First-principles data

Compound & Symmetry & Theory & Result \\
\hline
francium rubidium indium iodide (Fr2RbInI6) & Fm-3m & r2SCAN+rVV10 & field gradient Vzz (Fr) 0.00 ×10²¹ V/m²; field gradient Vzz (Rb) 0.00 ×10²¹ V/m²; field gradient Vzz (In) 0.00 ×10²¹ V/m²; field gradient Vzz (I) 35.4 ×10²¹ V/m²; field gradient's asymmetry (I) 0.00; quadrupole coupling size (I) 590 MHz \\
cesium thallium zinc chloride (CsTlZn2Cl8) & R-3 & r2SCAN+rVV10 & field gradient Vzz (Zn) -4.40 ×10²¹ V/m²; field gradient's asymmetry (Zn) 0.00; quadrupole coupling size (Zn) 13.0 MHz; highest NQR line (Zn) 3.90 MHz \\
intermetallic ScHfGa2 & Amm2 & r2SCAN meta-GGA & field gradient Vzz (Sc) 0.93 ×10²¹ V/m²; field gradient's asymmetry (Sc) 0.87; quadrupole coupling size (Sc) 4.94 MHz; highest NQR line (Sc) 0.973 MHz; field gradient Vzz (Hf) 4.34 ×10²¹ V/m²; field gradient's asymmetry (Hf) 0.54 \\
Ba(O2)5 & P4/mcc & r2SCAN+rVV10 & field gradient Vzz (Ba) 6.18 ×10²¹ V/m²; field gradient's asymmetry (Ba) 0.00; quadrupole coupling size (Ba) 35.3 MHz; highest NQR line (Ba) 17.6 MHz \\
tantalum vanadium germanide (TaVGe) & Pnma & r2SCAN meta-GGA & field gradient Vzz (Ta) 6.01 ×10²¹ V/m²; field gradient's asymmetry (Ta) 0.85; quadrupole coupling size (Ta) 461 MHz; highest NQR line (Ta) 91.1 MHz; field gradient Vzz (V) -3.24 ×10²¹ V/m²; field gradient's asymmetry (V) 0.45 \\
rubidium platinum sulfide (RbPt2S3) & R-3m & r2SCAN meta-GGA & field gradient Vzz (Rb) -4.87 ×10²¹ V/m²; field gradient's asymmetry (Rb) 0.00; quadrupole coupling size (Rb) 15.7 MHz; highest NQR line (Rb) 7.86 MHz; field gradient Vzz (S) -6.40 ×10²¹ V/m²; field gradient's asymmetry (S) 0.37 \\
intermetallic Ti8IrAl2 & Immm & r2SCAN meta-GGA & field gradient Vzz (Al) -1.08 ×10²¹ V/m²; field gradient's asymmetry (Al) 0.89; quadrupole coupling size (Al) 3.83 MHz; highest NQR line (Al) 1.03 MHz \\
Mg2AgAl & Pmmm & r2SCAN meta-GGA & field gradient Vzz (Mg) -0.30 ×10²¹ V/m²; field gradient's asymmetry (Mg) 0.90; quadrupole coupling size (Mg) 1.44 MHz; highest NQR line (Mg) 0.386 MHz; field gradient Vzz (Ag) 2.85 ×10²¹ V/m²; field gradient's asymmetry (Ag) 0.11 \\
scandium platinum zinc silicide (Sc2Pt4ZnSi3) & P-4m2 & r2SCAN meta-GGA & field gradient Vzz (Sc) 2.96 ×10²¹ V/m²; field gradient's asymmetry (Sc) 0.24; quadrupole coupling size (Sc) 15.7 MHz; highest NQR line (Sc) 3.35 MHz; field gradient Vzz (Zn) -1.85 ×10²¹ V/m²; field gradient's asymmetry (Zn) 0.00 \\
zirconium chromium boride (ZrCrB4) & Pbam & r2SCAN meta-GGA & field gradient Vzz (Zr) -3.10 ×10²¹ V/m²; field gradient's asymmetry (Zr) 0.07; quadrupole coupling size (Zr) 13.2 MHz; highest NQR line (Zr) 3.95 MHz; field gradient Vzz (Cr) -1.87 ×10²¹ V/m²; field gradient's asymmetry (Cr) 0.77 \\
CuAu2 & C2/m & r2SCAN meta-GGA & field gradient Vzz (Cu) -1.20 ×10²¹ V/m²; field gradient's asymmetry (Cu) 0.00; quadrupole coupling size (Cu) 6.39 MHz; highest NQR line (Cu) 3.20 MHz \\
yttrium cobalt silicide (Y3Co2Si4) & C2/m & r2SCAN meta-GGA & field gradient Vzz (Co) 5.38 ×10²¹ V/m²; field gradient's asymmetry (Co) 0.81; quadrupole coupling size (Co) 54.6 MHz; highest NQR line (Co) 10.9 MHz \\
BaNi2AsP & I4mm & r2SCAN meta-GGA & field gradient Vzz (P) 1.36 ×10²¹ V/m²; field gradient's asymmetry (P) 0.00 \\
hafnium thallium indium carbide (Hf4TlInC2) & P-6m2 & r2SCAN meta-GGA & field gradient Vzz (Tl) -63.5 ×10²¹ V/m²; field gradient's asymmetry (Tl) 0.00; field gradient Vzz (In) -26.1 ×10²¹ V/m²; field gradient's asymmetry (In) 0.00; quadrupole coupling size (In) 487 MHz; highest NQR line (In) 81.2 MHz \\
C7H7AgO3S & P2_1/c & r2SCAN+rVV10 & field gradient Vzz (Ag) -6.09 ×10²¹ V/m²; field gradient's asymmetry (Ag) 0.81; field gradient Vzz (S) -2.13 ×10²¹ V/m²; field gradient's asymmetry (S) 0.61; quadrupole coupling size (S) 3.58 MHz; highest NQR line (S) 1.90 MHz \\
lithium gadolinium bismuth oxide (Li4GdBiO6) & C2 & r2SCAN meta-GGA & field gradient Vzz (Gd) 11.9 ×10²¹ V/m²; field gradient's asymmetry (Gd) 0.26; quadrupole coupling size (Gd) 364 MHz; highest NQR line (Gd) 184 MHz; field gradient Vzz (Bi) -3.17 ×10²¹ V/m²; field gradient's asymmetry (Bi) 0.90 \\
Fe3Rh2Ir4 & C2/m & r2SCAN meta-GGA & field gradient Vzz (Rh) -1.59 ×10²¹ V/m² \\
AgMnOTe & P4/nmm & r2SCAN meta-GGA & field gradient Vzz (O) -5.66 ×10²¹ V/m²; field gradient's asymmetry (O) 0.00; quadrupole coupling size (O) 3.51 MHz; highest NQR line (O) 1.05 MHz; field gradient Vzz (Te) -24.4 ×10²¹ V/m²; field gradient's asymmetry (Te) 0.00 \\
lanthanum cobalt ruthenium boride (LaCoRuB2) & I-4m2 & r2SCAN meta-GGA & field gradient Vzz (La) -23.8 ×10²¹ V/m²; field gradient's asymmetry (La) 0.00; quadrupole coupling size (La) 119 MHz; highest NQR line (La) 25.4 MHz; field gradient Vzz (Co) 3.96 ×10²¹ V/m²; field gradient's asymmetry (Co) 0.00 \\
intermetallic Cu3Al & I4/mmm & r2SCAN meta-GGA & field gradient Vzz (Al) -0.05 ×10²¹ V/m²; field gradient's asymmetry (Al) 0.28; quadrupole coupling size (Al) 0.172 MHz; highest NQR line (Al) 0.051 MHz \\
RbPbSbBr6 & P312 & r2SCAN+rVV10 & field gradient Vzz (Rb) 0.036 ×10²¹ V/m²; field gradient's asymmetry (Rb) 0.00; quadrupole coupling size (Rb) 0.116 MHz; highest NQR line (Rb) 0.058 MHz; field gradient Vzz (Pb) 2.39 ×10²¹ V/m²; field gradient's asymmetry (Pb) 0.00 \\
intermetallic PdPt4Zn5 & P4/mmm & r2SCAN meta-GGA & field gradient Vzz (Pd) 7.18 ×10²¹ V/m²; field gradient's asymmetry (Pd) 0.00; quadrupole coupling size (Pd) 115 MHz; highest NQR line (Pd) 34.4 MHz \\
strontium tin germanide (SrSnGe) & P3m1 & r2SCAN meta-GGA & field gradient Vzz (Sr) 2.17 ×10²¹ V/m²; field gradient's asymmetry (Sr) 0.00; quadrupole coupling size (Sr) 16.0 MHz; highest NQR line (Sr) 2.67 MHz; field gradient Vzz (Sn) -11.4 ×10²¹ V/m²; field gradient's asymmetry (Sn) 0.00 \\
sodium cobalt fluoride (Na6CoF8) & Fm-3m & r2SCAN+U & field gradient Vzz (Na) 0.52 ×10²¹ V/m²; field gradient's asymmetry (Na) 0.68; quadrupole coupling size (Na) 1.31 MHz; highest NQR line (Na) 0.704 MHz; field gradient Vzz (Co) 9.99 ×10²¹ V/m²; field gradient's asymmetry (Co) 0.00 \\
LaCuZnFeO6 & Pc & r2SCAN+U & field gradient Vzz (Fe) -5.13 ×10²¹ V/m²; field gradient's asymmetry (Fe) 0.06 \\
intermetallic ScAu8Ga2 & C2/m & r2SCAN meta-GGA & field gradient Vzz (Sc) -0.52 ×10²¹ V/m²; field gradient's asymmetry (Sc) 0.26; quadrupole coupling size (Sc) 2.74 MHz; highest NQR line (Sc) 0.584 MHz; field gradient Vzz (Ga) 5.45 ×10²¹ V/m²; field gradient's asymmetry (Ga) 0.57 \\
yttrium tantalum platinum silicide (Y2TaPt4Si3) & P-4m2 & r2SCAN meta-GGA & field gradient Vzz (Y) -3.69 ×10²¹ V/m²; field gradient's asymmetry (Y) 0.23; field gradient Vzz (Ta) -6.94 ×10²¹ V/m²; field gradient's asymmetry (Ta) 0.00; quadrupole coupling size (Ta) 532 MHz; highest NQR line (Ta) 114 MHz \\
Rh2CrSn & I4/mmm & r2SCAN meta-GGA & field gradient Vzz (Rh) 1.96 ×10²¹ V/m²; field gradient's asymmetry (Rh) 0.00; field gradient Vzz (Cr) 0.52 ×10²¹ V/m²; field gradient's asymmetry (Cr) 0.00; quadrupole coupling size (Cr) 1.88 MHz; highest NQR line (Cr) 0.941 MHz \\
La2NiSiN & P2_1/m & r2SCAN meta-GGA & field gradient Vzz (N) -0.50 ×10²¹ V/m²; field gradient's asymmetry (N) 0.81; quadrupole coupling size (N) 0.245 MHz; highest NQR line (N) 0.233 MHz \\
CuF2·2H2O & C2/m & r2SCAN+U+rVV10 & field gradient Vzz (Cu) -20.9 ×10²¹ V/m²; field gradient's asymmetry (Cu) 0.09; quadrupole coupling size (Cu) 111 MHz; highest NQR line (Cu) 55.6 MHz; field gradient Vzz (O) -15.7 ×10²¹ V/m²; field gradient's asymmetry (O) 0.44 \\
CeYPt2 & Amm2 & r2SCAN meta-GGA & field gradient Vzz (Y) 1.19 ×10²¹ V/m² \\
Ti4AlC2Sb & P-6m2 & r2SCAN meta-GGA & field gradient Vzz (Sb) -26.6 ×10²¹ V/m²; field gradient's asymmetry (Sb) 0.00; quadrupole coupling size (Sb) 350 MHz; highest NQR line (Sb) 105 MHz \\